Pt2Pd2Zn (space group Immm)
functional: HSE12
unit cell volume: 147.4 Å³
number of atoms in the cell: 10

Y2PBr2 (space group R-3m)
functional: rev-vdW-DF2
unit cell volume (hexagonal axes): 403.6 Å³
number of formula units Z: 3

Bi2SnZn (space group R3m)
functional: DFT-PBEsol
unit cell volume (hexagonal axes): 405.2 Å³
number of formula units Z: 3

TaSi (space group P6_3/mmc)
functional: DFT-r2SCAN
unit cell volume (4 atoms): 82.80 Å³
volume per atom: 20.70 Å³

KTlH2F4 (space group I422)
functional: PET-MAD-S 1.6 (machine-learned potential)
unit cell volume (Z = 2): 230.5 Å³

CaMn4O5 (space group I-4)
functional: r²SCAN+U
unit cell volume (Z = 2): 279.0 Å³

α-strontium manganite (space group P6_3/mmc)
functional: DFT-HSE06
unit cell volume (20 atoms): 231.4 Å³
volume per atom: 11.57 Å³

elpasolite-type N2H8NaAlF6
functional: DFT-r2SCAN
unit cell volume: 585.4 Å³
number of formula units Z: 4

AlNi8 (space group I4/mmm)
functional: MACE-MPA-0 (machine-learned potential)
unit cell volume (Z = 2): 199.4 Å³

Hg3AsS4Br (space group P63mc)
functional: vdW-DF-cx
unit cell volume (18 atoms): 443.3 Å³

SnNi2Y2 (space group Immm)
functional: MACE-MPA-0 (machine-learned potential)
unit cell volume (10 atoms): 201.3 Å³

MoW2Nb2Ta (space group Amm2)
functional: r²SCAN+SOC
unit cell volume (12 atoms): 201.1 Å³
volume per atom: 16.76 Å³